DFT results

r²SCAN predicts that monoclinic WTi2C3 (C2/m) has a permittivity at 633 nm (ε1) of 3.2 and a permittivity at 633 nm (ε2) of 10.
r²SCAN predicts that tetragonal Zn4Ni5V (P4/mmm) has a permittivity at 633 nm (ε1) of -7.2 and a permittivity at 633 nm (ε2) of 19.
r²SCAN predicts that cubic CuNiMgY (F-43m) has a permittivity at 633 nm (ε1) of -8.3 and a permittivity at 633 nm (ε2) of 13.
r²SCAN predicts that rhombohedral Co3MnTa2 (R-3m) has a permittivity at 633 nm (ε1) of -4.7 and a permittivity at 633 nm (ε2) of 31.
r2SCAN+rVV10 predicts that monoclinic Ba3Ge2N2 (P2_1/m) has a permittivity at 633 nm (ε1) of 11 and a permittivity at 633 nm (ε2) of 6.7.
r²SCAN gives hexagonal AlTi3Zr2 (P-62c) a permittivity at 633 nm (ε1) of 3.6 and a permittivity at 633 nm (ε2) of 28.
r²SCAN gives Mg2NiRuAs2 (Ibam) a permittivity at 633 nm (ε1) of 4.0 and a permittivity at 633 nm (ε2) of 9.2.
r²SCAN gives hexagonal SnAgHo (P6_3mc) a permittivity at 633 nm (ε1) of 14 and a permittivity at 633 nm (ε2) of 34.
r²SCAN gives tetragonal Rh5Mo4Mg (P4/mmm) a permittivity at 633 nm (ε1) of -4.6 and a permittivity at 633 nm (ε2) of 42.
r²SCAN gives La2Ni2Al (P4/mbm) a permittivity at 633 nm (ε1) of -2.8 and a permittivity at 633 nm (ε2) of 21.
r²SCAN predicts that tetragonal Al3Pt12Nb (P4/mmm) has a permittivity at 633 nm (ε1) of 12 and a permittivity at 633 nm (ε2) of 36.
r²SCAN predicts that Mg5Ga4Ge (P4/mmm) has a permittivity at 633 nm (ε1) of -17 and a permittivity at 633 nm (ε2) of 5.2.